First-principles data

According to HSE06+BSE, AlN (P42/mnm) has a BSE refractive index at 589 nm of 2.145. In experiments on AlN (P63mc), the refractive index is 2.19 (at 589 nm).